First-principles data

According to DFT (PBEsol), MgPt2Ga [I4/mmm] has a product of resistivity and electron mean free path, averaged over directions of 12.19 10⁻¹⁶ Ω m², an ab-plane ρ × λ of 20.38 10⁻¹⁶ Ω m², an out-of-plane (c-axis) ρλ product of 6.762 10⁻¹⁶ Ω m², a Poisson's ratio νH in the Hill approximation of 0.341, a polycrystalline longitudinal elastic wave velocity vl of 4.322 km/s and a polycrystalline transverse sound velocity of 2.126 km/s.